First-principles data

MgCdO2 (space group R-3m, #166), free carriers (electrons) | r²SCAN+SOC | Seebeck coefficient at 600 K (doping 1e+18 per cm³) -410 μV/K | Seebeck coefficient at 600 K (doping 1e+19 per cm³) -219 μV/K | Seebeck coefficient at 600 K (doping 1e+20 per cm³) -74 μV/K
Pt2S3 (platinum sesquisulfide) (space group R-3m, #166), free carriers (electrons) | r²SCAN+SOC (remark: The undoped crystal's own electrons and holes change the coefficient by 10 μV/K or more up to 10²¹ per cm³ at 300 K, up to 10²¹ at 600 K and up to 10²¹ at 900 K, and the second set's often at heavier doping and lower temperature too. Those values, of which some even have their sign reversed, hang on the overlap, and on giving electrons and holes the same relaxation time. r2SCAN can close a real gap. HSE06 gives these bands no gap) | Seebeck coefficient at 600 K (doping 1e+18 per cm³) 18 μV/K | Seebeck coefficient at 600 K (doping 1e+19 per cm³) 18 μV/K | Seebeck coefficient at 600 K (doping 1e+20 per cm³) 18 μV/K | Seebeck coefficient at 600 K (doping 1e+21 per cm³) 20 μV/K
Cu2WSe4 (copper tungsten selenide) (space group P-42m, #111), free carriers (electrons) | HSE06+SOC | Seebeck coefficient at 600 K (doping 1e+18 per cm³) -644 μV/K | Seebeck coefficient at 600 K (doping 1e+19 per cm³) -446 μV/K | Seebeck coefficient at 600 K (doping 1e+20 per cm³) -252 μV/K | Seebeck coefficient at 600 K (doping 1e+21 per cm³) -88 μV/K
RbPO3 (rubidium metaphosphate) (space group P2_1/c, #14), hole carriers | r²SCAN+SOC (remark: The holes are so heavy that they may hop rather than move in bands, which the calculation assumes) | Seebeck coefficient at 600 K (doping 1e+18 per cm³) 812 μV/K | Seebeck coefficient at 600 K (doping 1e+19 per cm³) 614 μV/K | Seebeck coefficient at 600 K (doping 1e+20 per cm³) 416 μV/K | Seebeck coefficient at 600 K (doping 1e+21 per cm³) 217 μV/K
Y3BiO3 (space group C2/m), electrons | HSE06+SOC | Seebeck coefficient at 600 K (doping 1e+18 per cm³) -69 μV/K | Seebeck coefficient at 600 K (doping 1e+19 per cm³) -522 μV/K | Seebeck coefficient at 600 K (doping 1e+20 per cm³) -337 μV/K | Seebeck coefficient at 600 K (doping 1e+21 per cm³) -136 μV/K
SrZr4(AsO4)6 (space group R-3, #148), free carriers (electrons) | r²SCAN+SOC | Seebeck coefficient at 600 K (doping 1e+18 per cm³) -736 μV/K | Seebeck coefficient at 600 K (doping 1e+19 per cm³) -538 μV/K | Seebeck coefficient at 600 K (doping 1e+20 per cm³) -339 μV/K | Seebeck coefficient at 600 K (doping 1e+21 per cm³) -145 μV/K
scheelite-type zirconium silicate, free carriers (electrons) | HSE06+SOC (remark: The electrons are so heavy that they may hop rather than move in bands, which the calculation assumes) | Seebeck coefficient at 600 K (doping 1e+18 per cm³) -850 μV/K | Seebeck coefficient at 600 K (doping 1e+19 per cm³) -652 μV/K | Seebeck coefficient at 600 K (doping 1e+20 per cm³) -453 μV/K | Seebeck coefficient at 600 K (doping 1e+21 per cm³) -254 μV/K
BaAu2O4 (space group I41/a), electrons | HSE06+SOC (remark: The electrons are so heavy that they may hop rather than move in bands, which the calculation assumes) | Seebeck coefficient at 600 K (doping 1e+18 per cm³) -777 μV/K | Seebeck coefficient at 600 K (doping 1e+19 per cm³) -578 μV/K | Seebeck coefficient at 600 K (doping 1e+20 per cm³) -380 μV/K | Seebeck coefficient at 600 K (doping 1e+21 per cm³) -181 μV/K